crystal, symmetry, method, result
La4SiAs2S, No. 10, r²SCAN+rVV10, "electrons per atom (filled shells, La 5d) 2.0; electrons per atom (filled shells, La 4f) 0.2; band centre from the Fermi level (filled shells, La 4f) -1.54 eV; electrons per atom (filled shells, Si 3p) 3.1; band centre from the Fermi level (filled shells, Si 3p) -0.86 eV; electrons per atom (filled shells, As 4s) 1.5"
PuTh3Sr4N8, No. 166, DFT (r2SCAN), "electrons per atom (filled shells, Th 6d) 1.8; band centre from the valence band top (filled shells, Th 6d) -2.43 eV; electrons per atom (filled shells, Th 5f) 0.6; band centre from the valence band top (filled shells, Th 5f) -1.66 eV; electrons per atom (filled shells, Pu 6d) 1.7; band centre from the valence band top (filled shells, Pu 6d) -2.41 eV"
SrMg2Zn2, C2/m, DFT (r2SCAN), "electrons per atom (filled shells, Zn 3d) 10; band centre from the Fermi level (filled shells, Zn 3d) -7.44 eV"
RhLa8Ge5, No. 82, DFT (r2SCAN), "electrons per atom (filled shells, Ge 4s) 1.4; band centre from the Fermi level (filled shells, Ge 4s) -7.54 eV; electrons per atom (filled shells, Ge 4p) 3.0; band centre from the Fermi level (filled shells, Ge 4p) -1.34 eV"
LaCrP2O8, No. 147, r²SCAN+U, "electrons per atom (filled shells, P 3p) 1.0; band centre from the valence band top (filled shells, P 3p) -5.66 eV; electrons per atom (filled shells, O 2p) 5.0; band centre from the valence band top (filled shells, O 2p) -3.37 eV"
CuVSb, No. 129, DFT (r2SCAN), "electrons per atom (filled shells, V 3d) 4.0; band centre from the Fermi level (filled shells, V 3d) -1.82 eV; electrons per atom (filled shells, Cu 3d) 9.7; band centre from the Fermi level (filled shells, Cu 3d) -3.32 eV; electrons per atom (filled shells, Sb 5s) 1.7; band centre from the Fermi level (filled shells, Sb 5s) -9.69 eV"
Ta2Ru5CuB2, P4/mbm, DFT (r2SCAN), "electrons per atom (filled shells, Ta 5d) 3.7; band centre from the Fermi level (filled shells, Ta 5d) -3.15 eV; electrons per atom (filled shells, Ru 4d) 7.3; band centre from the Fermi level (filled shells, Ru 4d) -3.05 eV; electrons per atom (filled shells, Cu 3d) 9.6; band centre from the Fermi level (filled shells, Cu 3d) -3.03 eV"
Rh5TaHf2, No. 55, DFT (r2SCAN), "electrons per atom (filled shells, Hf 5d) 2.8; band centre from the Fermi level (filled shells, Hf 5d) -3.34 eV; electrons per atom (filled shells, Ta 5d) 3.6; band centre from the Fermi level (filled shells, Ta 5d) -3.66 eV; electrons per atom (filled shells, Rh 4d) 8.3; band centre from the Fermi level (filled shells, Rh 4d) -3.13 eV"
Al4IrLaSi2, No. 123, DFT (r2SCAN), "electrons per atom (filled shells, Al 3p) 2.0; band centre from the Fermi level (filled shells, Al 3p) -4.13 eV; electrons per atom (filled shells, Si 3p) 2.9; band centre from the Fermi level (filled shells, Si 3p) -3.76 eV"
AlZn2NiLa, No. 44, DFT (r2SCAN), "electrons per atom (filled shells, Zn 3d) 9.9; band centre from the Fermi level (filled shells, Zn 3d) -7.33 eV; electrons per atom (filled shells, Al 3p) 2.8; band centre from the Fermi level (filled shells, Al 3p) -2.75 eV"
AcPO4, No. 14, DFT (r2SCAN), "electrons per atom (filled shells, O 2p) 4.9; band centre from the valence band top (filled shells, O 2p) -2.35 eV"
MgSb2H2F14, No. 62, DFT (r2SCAN), "electrons per atom (filled shells, Sb 5s) 0.6; band centre from the valence band top (filled shells, Sb 5s) -6.94 eV; electrons per atom (filled shells, Sb 5p) 0.8; band centre from the valence band top (filled shells, Sb 5p) -3.58 eV; electrons per atom (filled shells, H 1s) 0.2; band centre from the valence band top (filled shells, H 1s) -5.92 eV"